Sc6Ge2SiSe3 (C2/m) by DFT-r2SCAN => calculated band gap 0.00 eV